Calculated properties

Calculations on KAu₂UI₈ (P1̄, no. 2) with r2SCAN+rVV10 yield a total magnetic moment per atom of 0.00 μB per atom. With r²SCAN, we obtain for MoFeP₂ (P6₃/mmc, no. 194) a total magnetic moment per atom of 0.00 μB per atom. Calculations on Hg₃Ga₂Se₆ (R3, no. 146) with r2SCAN+rVV10 yield a total magnetic moment per atom of 0.00 μB per atom. With r²SCAN, we obtain for MnTe (Cmc2₁, no. 36) (+2.4% biaxial strain in the (100) plane) a total magnetic moment per atom of 0.00 μB per atom.